First-principles data

Ca2Ni3PtAs4 (P-4m2) / r²SCAN / energy above the ground-state hull 46 meV atom⁻¹ / cohesive energy (E_coh) 4.26 eV atom⁻¹ / DOS at the Fermi level 0.50 per eV per atom / bare linear specific-heat coefficient γ_b 11.9 mJ/(mol K²) / calculated density 7.41 g cm⁻³ / formation energy per atom including spin-orbit coupling -0.731 eV atom⁻¹
rhombohedral Hf8CN4 (R-3m) / r²SCAN / energy above the ground-state hull 59 meV atom⁻¹ / cohesive energy (E_coh) 7.34 eV atom⁻¹ / DOS at the Fermi level 0.45 per eV per atom / bare linear specific-heat coefficient γ_b 13.9 mJ/(mol K²) / calculated density 13.26 g cm⁻³ / formation energy per atom including spin-orbit coupling -1.367 eV atom⁻¹
cubic PbOsO3 (Fd-3m) / r²SCAN / energy above the ground-state hull 71 meV atom⁻¹ / cohesive energy (E_coh) 5.02 eV atom⁻¹ / DOS at the Fermi level 0.47 per eV per atom / bare linear specific-heat coefficient γ_b 5.50 mJ/(mol K²) / calculated density 10.7 g cm⁻³ / formation energy per atom including spin-orbit coupling -1.098 eV atom⁻¹
orthorhombic SrPd3Si2 (Imma) / r²SCAN / energy above the ground-state hull 0.0 meV atom⁻¹ / cohesive energy (E_coh) 4.69 eV atom⁻¹ / DOS at the Fermi level 0.48 per eV per atom / bare linear specific-heat coefficient γ_b 6.72 mJ/(mol K²) / calculated density 7.32 g cm⁻³
orthorhombic Sr3Mg4In4 (Immm) / r²SCAN / energy above the ground-state hull 13 meV atom⁻¹ / cohesive energy (E_coh) 2.38 eV atom⁻¹ / DOS at the Fermi level 0.57 per eV per atom / bare linear specific-heat coefficient γ_b 14.6 mJ/(mol K²) / calculated density 4.22 g cm⁻³
triclinic Mg7ZnIn12 (P-1) / r²SCAN / energy above the ground-state hull 60 meV atom⁻¹ / cohesive energy (E_coh) 2.16 eV atom⁻¹ / DOS at the Fermi level 0.41 per eV per atom / bare linear specific-heat coefficient γ_b 19.2 mJ/(mol K²) / calculated density 5.47 g cm⁻³
orthorhombic Co5Si (Pmmn) / r²SCAN / energy above the ground-state hull 72 meV atom⁻¹ / cohesive energy (E_coh) 4.80 eV atom⁻¹ / DOS at the Fermi level 0.67 per eV per atom / bare linear specific-heat coefficient γ_b 9.48 mJ/(mol K²) / calculated density 8.25 g cm⁻³
orthorhombic Sr3Pd2Sn9 (Immm) / r²SCAN / energy above the ground-state hull 124 meV atom⁻¹ / cohesive energy (E_coh) 3.49 eV atom⁻¹ / DOS at the Fermi level 0.42 per eV per atom / bare linear specific-heat coefficient γ_b 14.0 mJ/(mol K²) / calculated density 6.75 g cm⁻³ / formation energy per atom including spin-orbit coupling -0.425 eV atom⁻¹